DFT-PBEsol predicts that FeAg₄Pd₂Cu₂ [Cm, no. 8] has a unit cell volume (Z = 2) of 261.3 Å³.